First-principles data

r2SCAN+rVV10 gives Bi2GaS4 [P-4m2] a net magnetic moment of 0.00 μB/formula unit.

r2SCAN+SOC gives Ca3Co4Ga2 [C2/m] a net moment of 3.94 μB/formula unit.

DFT (r2SCAN) gives Mg2SiB48C2 [C222] a net magnetic moment of 0.00 μB/formula unit.

DFT (PBEsol) predicts that NaCaCrF6 [P6322] (remark: the magnetic order is undecided) has a magnetic moment of 3.00 μB/formula unit.

HSE06+D3(BJ) gives C10H12Br2CuN4O2 [P-1] (remark: other calculations of this phase find no net moment) a magnetic moment per formula unit of 1.00 μB.

r2SCAN+rVV10 gives BaGe2P2 [P42mc] a magnetic moment per formula unit of 0.00 μB.

DFT (PBE) gives CsTh2Pa2As5 [R-3m] a total spin moment of 0.00 μB per formula unit.

OFR2 gives FePdNi6 [P-6m2] a total magnetic moment per formula unit of 7.01 μB.

r2SCAN+rVV10 gives AgInS2 [Pna21] a total spin moment of 0.00 μB per formula unit.

hybrid DFT (HSE06) predicts that Sr8InAl11O24Se2 [P-4] has a total spin moment of 0.00 μB per formula unit.

MS-B86bl gives Hg5CrNi2O8 [P4/mmm] (remark: another spin order may be lower) a magnetic moment of 6.44 μB per formula unit.

DFT (r2SCAN) gives NaCaAcCl6 [P3] a total magnetization of 0.00 μB per formula unit.